Calculated properties

formula  space group  functional  cell volume V (12 atoms) [Å³]
CsKNaH2F  #107  SevenNet-0 (machine-learned potential)  288.4